DFT results

Within r2SCAN+U, BaCoP₂O₇ (P1̄, triclinic) (300 K) is found to have a third-order force as a percentage of the second-order force for classical thermal displacements of 13, a percentage contribution of four-phonon processes to the scattering of heat-carrying phonons of 16 and a percentage contribution of tunneling to thermal conductivity of 13. SrSi2B2O8 (Pnma) (at 600 K) was studied in r2SCAN, where its third-order force as a percentage of the second-order force for classical thermal displacements equals 17, its percentage contribution of four-phonon processes to the scattering of heat-carrying phonons equals 14 and its percentage contribution of tunneling to thermal conductivity equals 30. HgMoO4 (C2/c) (at 300 K) was studied in r2SCAN, where its third-order force as a percentage of the second-order force for classical thermal displacements equals 15, its percentage contribution of four-phonon processes to the scattering of heat-carrying phonons equals 13 and its percentage contribution of tunneling to thermal conductivity equals 7. Within r2SCAN, NiAs-type CuSn (P63/mmc) (at 300 K) is found to have a third-order force as a percentage of the second-order force for classical thermal displacements of 24, a percentage contribution of four-phonon processes to the scattering of heat-carrying phonons of 12 and a percentage contribution of tunneling to thermal conductivity of 2. Within r2SCAN, BaSiO₃ (C2/c, monoclinic) (600 K) is found to have a third-order force as a percentage of the second-order force for classical thermal displacements of 20, a percentage contribution of four-phonon processes to the scattering of heat-carrying phonons of 11 and a percentage contribution of tunneling to thermal conductivity of 20. β-MoSi₂ (P6₂22, hexagonal) (600 K) was studied in r2SCAN, where its third-order force as a percentage of the second-order force for classical thermal displacements equals 16, its percentage contribution of four-phonon processes to the scattering of heat-carrying phonons equals 7 and its percentage contribution of tunneling to thermal conductivity equals 4. Within r2SCAN, La₃CuGeS₇ (P6₃, hexagonal) (600 K) is found to have a third-order force as a percentage of the second-order force for classical thermal displacements of 25, a percentage contribution of four-phonon processes to the scattering of heat-carrying phonons of 9 and a percentage contribution of tunneling to thermal conductivity of 16. Ba₂CrSbO₆ (Fm3̄m, cubic) (300 K) was studied in r2SCAN+U, where its third-order force as a percentage of the second-order force for classical thermal displacements equals 17, its percentage contribution of four-phonon processes to the scattering of heat-carrying phonons equals 5 and its percentage contribution of tunneling to thermal conductivity equals 3. Within r2SCAN, Ti₃O (P3̄1c, trigonal) (600 K) is found to have a third-order force as a percentage of the second-order force for classical thermal displacements of 20 and a percentage contribution of four-phonon processes to the scattering of heat-carrying phonons of 5. Within r2SCAN+rVV10, ZnInAlSe₄ (I4̄, tetragonal) (600 K) is found to have a third-order force as a percentage of the second-order force for classical thermal displacements of 26, a percentage contribution of four-phonon processes to the scattering of heat-carrying phonons of 16 and a percentage contribution of tunneling to thermal conductivity of 4. Within r2SCAN+rVV10, double perovskite Cs₂AgAuCl₆ (I4/mmm, tetragonal) (300 K) is found to have a third-order force as a percentage of the second-order force for classical thermal displacements of 24, a percentage contribution of four-phonon processes to the scattering of heat-carrying phonons of 22 and a percentage contribution of tunneling to thermal conductivity of 20. Ge2O3F2 (P-1) (at 600 K) was studied in r2SCAN, where its third-order force as a percentage of the second-order force for classical thermal displacements equals 17, its percentage contribution of four-phonon processes to the scattering of heat-carrying phonons equals 13 and its percentage contribution of tunneling to thermal conductivity equals 17. Within r2SCAN, SrHCl (P4/nmm, tetragonal) (600 K) is found to have a third-order force as a percentage of the second-order force for classical thermal displacements of 27, a percentage contribution of four-phonon processes to the scattering of heat-carrying phonons of 22 and a percentage contribution of tunneling to thermal conductivity of 11. Within r2SCAN, rhombohedral Zn₂GeO₄ (300 K) is found to have a third-order force as a percentage of the second-order force for classical thermal displacements of 17, a percentage contribution of four-phonon processes to the scattering of heat-carrying phonons of 12 and a percentage contribution of tunneling to thermal conductivity of 12. HfTiO₄ (P2/c, monoclinic) (600 K) was studied in r2SCAN, where its third-order force as a percentage of the second-order force for classical thermal displacements equals 18, its percentage contribution of four-phonon processes to the scattering of heat-carrying phonons equals 11 and its percentage contribution of tunneling to thermal conductivity equals 28. Within r2SCAN, CsAlF₄·2H₂O (C2/c, monoclinic) (300 K) is found to have a third-order force as a percentage of the second-order force for classical thermal displacements of 20.